Simulation summary

Within DFT-r2SCAN, monoclinic Pb2CdB2O6 [C2/m, monoclinic] is found to have a field gradient Vzz (Pb) of -15.4 ×10²¹ V/m², a field gradient's asymmetry (Pb) of 0.73, a field gradient Vzz (Cd) of 11.7 ×10²¹ V/m², a field gradient's asymmetry (Cd) of 0.27, a field gradient Vzz (B) of 2.62 ×10²¹ V/m² and a field gradient's asymmetry (B) of 0.18. Within r2SCAN+rVV10, Sr2Eu2Bi2O [I4/mmm] is found to have a field gradient Vzz (Sr) of -0.47 ×10²¹ V/m², a field gradient's asymmetry (Sr) of 0.00, a quadrupole coupling size (Sr) of 3.44 MHz, a highest NQR line (Sr) of 0.574 MHz, a field gradient Vzz (Eu) of -22.3 ×10²¹ V/m² and a field gradient's asymmetry (Eu) of 0.18. Within DFT-r2SCAN, clinohedrite (CaZnSiO4·H2O) is found to have a field gradient Vzz (Ca) of -1.66 ×10²¹ V/m², a field gradient's asymmetry (Ca) of 0.83, a quadrupole coupling size (Ca) of 1.64 MHz, a highest NQR line (Ca) of 0.326 MHz, a field gradient Vzz (Zn) of -3.59 ×10²¹ V/m² and a field gradient's asymmetry (Zn) of 0.43. Within r2SCAN+rVV10, monoclinic PaCuTlSe4 [P21/m, monoclinic] is found to have a field gradient Vzz (Tl) of -9.00 ×10²¹ V/m², a field gradient's asymmetry (Tl) of 0.28, a field gradient Vzz (Cu) of -3.97 ×10²¹ V/m², a field gradient's asymmetry (Cu) of 0.59, a quadrupole coupling size (Cu) of 21.1 MHz and a highest NQR line (Cu) of 11.2 MHz. Within r2SCAN+rVV10, triclinic SrMo2O11Se2 [P-1, triclinic] is found to have a field gradient Vzz (Sr) of 6.37 ×10²¹ V/m², a field gradient's asymmetry (Sr) of 0.80, a quadrupole coupling size (Sr) of 47.0 MHz and a highest NQR line (Sr) of 7.41 MHz. Within r2SCAN+rVV10, orthorhombic CuLa2CsS4 [Cmcm, orthorhombic] is found to have a field gradient Vzz (Cs) of -4.95 ×10²¹ V/m², a field gradient's asymmetry (Cs) of 0.63, a quadrupole coupling size (Cs) of 0.411 MHz, a highest NQR line (Cs) of 0.084 MHz, a field gradient Vzz (La) of 1.71 ×10²¹ V/m² and a field gradient's asymmetry (La) of 0.07. Within DFT-r2SCAN, monoclinic ZnAu2PdBa8 [P2/m, monoclinic] is found to have a field gradient Vzz (Pd) of -2.78 ×10²¹ V/m², a quadrupole coupling size (Pd) of 44.4 MHz, a highest NQR line (Pd) of 13.0 MHz and a field gradient Vzz (Zn) of 1.82 ×10²¹ V/m². Within DFT-r2SCAN, trigonal In7Sr2 [P-3m1, trigonal] is found to have a field gradient Vzz (Sr) of 0.89 ×10²¹ V/m², a field gradient's asymmetry (Sr) of 0.00, a quadrupole coupling size (Sr) of 6.56 MHz and a highest NQR line (Sr) of 1.09 MHz.